Simulation summary

crystal; space group; functional; remark; result
S2SnZn; Pm; rVV10; -; "unit cell volume 103.9 Å³; number of atoms in the cell 4"
ErEu3Ga2; Pmc2_1; r2SCAN; -; unit cell volume (12 atoms) 346.0 Å³
BaCaClN; R3m; r2SCAN+rVV10; -; "unit cell volume (hexagonal axes) 270.6 Å³; number of atoms in the cell 12"
Ta2Co3Ru; R-3m; PBEsol; -; "unit cell volume (hexagonal axes) 232.9 Å³; number of formula units Z 3"
CSi3; P3m1; Tersoff (force field); -; "unit cell volume 117.0 Å³; number of formula units Z 2"
ε-Ag3Sn; Pmmn; r2SCAN; -; unit cell volume (8 atoms) 150.7 Å³
Al7N12Sc18; P-62m; r2SCAN; -; "unit cell volume (Z = 1) 532.1 Å³; volume per atom 14.38 Å³"
dhcp Al; P6_3/mmc; SCAN; -; unit cell volume (4 atoms) 64.73 Å³
As4SSc6Se; C2; PET-OMat-S (machine-learned potential); -; unit cell volume (24 atoms) 484.5 Å³
CuGaSTe; I212121; LDA; -; "unit cell volume 345.9 Å³; number of atoms in the cell 16"
C9Th; P-3m1; r2SCAN+rVV10; -; unit cell volume (20 atoms) 204.0 Å³
GeBi3SbS7; P3m1; rev-vdW-DF2; -; "unit cell volume (12 atoms) 296.3 Å³; volume per atom 24.69 Å³"
C14 TaCo2; P63/mmc; PET-OMat-S (machine-learned potential); -; "unit cell volume 151.7 Å³; number of atoms in the cell 12; volume per atom 12.64 Å³"
Br6GaSb; R-3; PBEsol; -; unit cell volume (hexagonal axes, Z = 3) 686.8 Å³
CaNb2O6Pb; P4mm; PBEsol; -; "unit cell volume 130.0 Å³; number of atoms in the cell 10; volume per atom 13.00 Å³"
Ba2MnTe5Zr; Cmc2_1; r2SCAN+rVV10; -; "unit cell volume 1232 Å³; number of formula units Z 4"
CaGe2Zn2; I4/mmm; r2SCAN+rVV10; -; "unit cell volume 189.2 Å³; number of atoms in the cell 10; volume per atom 18.92 Å³"
CuNiSn2; P-3m1; SOGGA; -; "unit cell volume 68.90 Å³; number of atoms in the cell 4"
BN; P-6m2; LDA; -; "unit cell volume 34.86 Å³; number of atoms in the cell 4; volume per atom 8.716 Å³"
CoMn2Ni2Pt; P4mm; PBEsol; -; unit cell volume (6 atoms) 71.22 Å³
CoCu2Se2SiTe2; C2; r2SCAN; not the ground state; unit cell volume (16 atoms) 372.6 Å³
Mo2N; Pmmn; SevenNet-l3i5 (machine-learned potential); -; "unit cell volume 73.37 Å³; number of atoms in the cell 6; volume per atom 12.23 Å³"
Fe3Ga; Cmcm; PET-OMat-S (machine-learned potential); -; unit cell volume (16 atoms) 194.8 Å³
CuSb3Ti5; P6_3/mcm; PBEsol; -; "unit cell volume 306.7 Å³; number of atoms in the cell 18; volume per atom 17.04 Å³"
Ag8Cu; P-3m1; SevenNet-l3i5 (machine-learned potential); -; "unit cell volume 157.0 Å³; number of atoms in the cell 9; volume per atom 17.45 Å³"
Ce2Fe3Ge9La; Fmm2; LDA; -; "unit cell volume (60 atoms) 1041 Å³; volume per atom 17.35 Å³"
Ga3Mg10Zn3; P-62m; r2SCAN; -; "unit cell volume 313.3 Å³; number of atoms in the cell 16"
GeKSb; R3m; PET-OMat-S (machine-learned potential); -; unit cell volume (hexagonal axes, Z = 3) 299.4 Å³
LaHgHfAs3; P21/m; r2SCAN; -; unit cell volume (Z = 2) 282.4 Å³
PuSb; Fm-3m; TM; -; unit cell volume (Z = 4) 233.9 Å³
NbRb3Se4; I-42m; PBE; -; "unit cell volume 746.8 Å³; number of formula units Z 2"
MoPdW2; P4/nmm; PET-MAD-S 1.6 (machine-learned potential); -; "unit cell volume 124.8 Å³; number of atoms in the cell 8; volume per atom 15.61 Å³"